Task: estimate the HSE06 result for the aluminum-yttrium pair (Al_Hf–Y_Hf) in monoclinic hafnium(IV) oxide (P21/c, monoclinic) (remark: the host may rearrange around Al_Hf–Y_Hf(0); shallow levels aren't counted).
Answer: highest charge state in which the defect is stable 0 e

Q: What does HSE06 give for the arsenic-carbon pair (As_Si–C_i) in elemental silicon (remark: shallow levels aren't counted)?
A: The highest charge state in which the defect is stable is 1 e and the lowest stable charge state q_min is -1 e.